Calculated properties

bismuth(III) telluride (R-3m)
functional: PBE+D3(BJ)
unit cell volume (hexagonal axes, Z = 3): 501.4 Å³

SrCa2Se3 (P-3m1)
functional: GGA-PBEsol
unit cell volume (6 atoms): 160.9 Å³
volume per atom: 26.81 Å³

PbGeS2O8 (R-3m)
functional: HSE06 hybrid DFT
unit cell volume (hexagonal axes, Z = 3): 454.4 Å³
volume per atom: 12.62 Å³

S2O3Br3 (P1)
functional: r2SCAN+D4
unit cell volume: 426.2 Å³
number of atoms in the cell: 16
volume per atom: 26.64 Å³